| compound | space group | case | method | specific surface energy [J/m²] |
|---|---|---|---|---|
| (01-12)-oriented ordered GeTe₀.₈₇₅Se₀.₁₂₅ surface | R3m | - | r2SCAN+D4 | 0.36 |
| (010)-oriented C₈H₄₀N₄O₁₆P₄ surface | P2₁/c | H termination above H, CH (out of CH₃), O (out of PO), H (out of H₂N), O, HN (out of H₂N), P (out of PO), 2 H (out of CH₃), CHO and O | r2SCAN+rVV10 | 0.27 |
| (110)-oriented Sc₂VC₂ surface | C2/c | 9.1 Å film | DFT-PBEsol | 2.39 |
| La10ThCoNiSb11 | P1 | (10-1) surface | DFT-r2SCAN | 0.92 |
| (211)-oriented A15 Nb₃Ge surface | - | - | r2SCAN+rVV10 | 2.27 |
| (10-17)-oriented CaSnTe₂ surface | R-3m | - | r2SCAN+rVV10 | 0.42 |
| (110)-oriented CuHg₂BSe₄ surface | I-4 | - | DFT-r2SCAN | 0.28 |
| (010)-oriented Y₃HgTe₂ surface | Immm | - | r2SCAN+rVV10 | 0.77 |
| (010)-oriented Ca₂ZrO₄ surface | Pbam | - | DFT-r2SCAN | 1.27 |
| (10-11)-oriented CaGa₂Sb₂O₇ surface | R32 | - | DFT-r2SCAN | 0.77 |
| (100)-oriented Fe₅O₈ surface | C2/m | 4.8 Å film | DFT-r2SCAN | 0.98 |
| (100)-oriented LiCaPbInSe₄ surface | Imma | - | DFT-r2SCAN | 0.37 |